Computed values

r2SCAN+rVV10 with HSE06 band edges gives the Cu interstitial in Au2O(SeO3)2 [Pba2, #32] (remark: further charges may be stable) an unpaired-electron count n_unp at a net charge of +2 of 1, an unpaired-electron count n_unp at a net charge of +1 of 0.00 and an unpaired-electron count n_unp at a net charge of 0 of 1.
r2SCAN with HSE06 band edges predicts that a Be atom occupying a B lattice site in Mg2(BO3)F [Pnma, #62] has an unpaired-electron count n_unp at a net charge of 0 of 1 and an unpaired-electron count n_unp at a net charge of -1 of 0.00.
r2SCAN+rVV10 with HSE06 band edges predicts that Cd on Te's site in MgCd4Te5 [R3m] (site 3a at 0 0 0.75) (remark: further charges may be stable) has an unpaired-electron count n_unp at a net charge of +2 of 0.00, an unpaired-electron count n_unp at a net charge of 0 of 0.00 and an unpaired-electron count n_unp at a net charge of -1 of 1.
r2SCAN+rVV10 with HSE06 band edges predicts that a vacancy on the H sublattice in C4H6N7NaO2 [P21/c, #14] (at (0.49, 0.59, 0.25) on a 4e lattice site) has an unpaired-electron count n_unp at a net charge of +1 of 0.00, an unpaired-electron count n_unp at a net charge of 0 of 1 and an unpaired-electron count n_unp at a net charge of -1 of 0.00.
r2SCAN with HSE06 band edges predicts that an Al-on-Ca antisite defect in CaAlO(BO3) [Ccc2, #37] has an unpaired-electron count n_unp at a net charge of +1 of 0.00, an unpaired-electron count n_unp at a net charge of 0 of 1 and an unpaired-electron count n_unp at a net charge of -1 of 0.00.
r2SCAN with HSE06 band edges gives a S-on-Zn antisite defect in Hg2ZnS3 [Cmc21, #36] (remark: further charges may be stable) an unpaired-electron count n_unp at a net charge of +3 of 1, an unpaired-electron count n_unp at a net charge of +2 of 0.00, an unpaired-electron count n_unp at a net charge of +1 of 1 and an unpaired-electron count n_unp at a net charge of 0 of 0.00.
r2SCAN with HSE06 band edges gives a P-on-Si antisite defect in AgGeSiP3 [Cm, #8] an unpaired-electron count n_unp at a net charge of 0 of 1 and an unpaired-electron count n_unp at a net charge of -1 of 0.00.
r2SCAN with HSE06 band edges gives Sb on Sn's site in ZnIn2SnP4 [I-42m] an unpaired-electron count n_unp at a net charge of +1 of 0.00 and an unpaired-electron count n_unp at a net charge of 0 of 1.
r2SCAN with HSE06 band edges predicts that a Li-on-Al antisite defect in lithium aluminum nitride (Li3AlN2) [Ia-3, #206] has an unpaired-electron count n_unp at a net charge of +2 of 0.00, an unpaired-electron count n_unp at a net charge of 0 of 2, an unpaired-electron count n_unp at a net charge of -1 of 1 and an unpaired-electron count n_unp at a net charge of -2 of 0.00.
r2SCAN with HSE06 band edges gives Li on Zn's site in MgZn2Se3 [Cc] (site 4a at 0.0 0.25 0.5) (remark: further charges may be stable) an unpaired-electron count n_unp at a net charge of 0 of 1 and an unpaired-electron count n_unp at a net charge of -1 of 0.00.
r2SCAN with HSE06 band edges predicts that Mg on Y's site in X2-Y2SiO5 [C2/c] (site 8f at 0.14 0.12 0.84) (remark: further charges may be stable) has an unpaired-electron count n_unp at a net charge of +2 of 1, an unpaired-electron count n_unp at a net charge of 0 of 1 and an unpaired-electron count n_unp at a net charge of -1 of 0.00.
r2SCAN+rVV10 with HSE06 band edges predicts that a Se-on-As antisite defect in arsenic(III) selenide (As2Se3) [P-1, #2] (Wyck. 2i, x/a = 0.39, y/b = 0.69, z/c = 0.67) has an unpaired-electron count n_unp at a net charge of +1 of 0.00, an unpaired-electron count n_unp at a net charge of 0 of 1 and an unpaired-electron count n_unp at a net charge of -1 of 0.00.